We ran r²SCAN on BiCdO₂Cl (P2₁/m, no. 11) and found that its volume of the unit cell is 190.3 Å³, its number of formula units Z is 2 and its volume per atom is 19.03 Å³. We ran r2SCAN+rVV10 on CsYTe₂ (R3̄m, no. 166) and found that its cell volume (hexagonal axes) is 466.7 Å³, its number of formula units Z is 3 and its volume per atom is 38.89 Å³. When SrLa2TiO6 (C2/m) is calculated with GGA-PBEsol, the cell volume is 284.8 Å³ and the number of atoms in the cell is 20. We ran HSE on AlGa₃Sb₃P (R3m, no. 160) and found that its cell volume V (hexagonal axes) is 639.4 Å³ and its number of formula units Z is 3.